PBEsol gives Fe1 Mn1 Ni2 (space group Pmmm) (3/3 superlattice) (remark: doubtful) an average distance between Mn and its 12 nearest neighbours of 2.490 Å.